Calculated properties

With r2SCAN, we obtain for LaBiSnO6 [P-31c] a mean Bader charge on lanthanum atoms of 2.30 e, a mean Bader charge on bismuth atoms of 2.61 e, a mean Bader charge on tin atoms of 2.55 e and a mean Bader charge on oxygen atoms of -1.24 e.
With SevenNet-0 (machine-learned potential), we obtain for InHg2CuSe4 [I-4] (+0.5% biaxial strain in the (001) plane) a softest optical mode frequency at q = 0 (negative if unstable) of 25.22 cm⁻¹.
With LDA, we obtain for GaBa2 [I4/mmm] a softest optical mode frequency at q = 0 (negative if unstable) of 70.39 cm⁻¹.
With HSE06, we obtain for PtFrH2 [Cmcm] an E_f of -0.3 eV per atom.
Calculations on Au4Hf [I4/m] (+1% uniaxial strain along [001]) with HSE06 (remark: without LO-TO splitting) yield a top zone-centre optical mode of 139 cm⁻¹.
Calculations on AgNi2Y6 [Immm] with r2SCAN yield a volume-normalised absorption cross-section of a small spherical particle in water over 400–700 nm of 20 μm²/μm³ and a volume-normalised absorption cross-section of a small spherical particle in water over 700–1350 nm of 5.3 μm²/μm³.
Calculations on electrons in Y2Ag2TeSe3 [Cm] with r2SCAN with spin–orbit coupling yield a 300 K Seebeck coefficient when doped to 1e+18 carriers per cubic centimeter of -412 uV/K, a 300 K Seebeck coefficient when doped to 1e+19 carriers per cubic centimeter of -224 uV/K, a 300 K Seebeck coefficient when doped to 1e+20 carriers per cubic centimeter of -87 uV/K and a 300 K Seebeck coefficient when doped to 1e+21 carriers per cubic centimeter of -42 uV/K.
With r2SCAN+rVV10, we obtain for Rb3FeS3 [Cmce] an energy offset ΔE to the next same-spin valence band of 0.00 eV.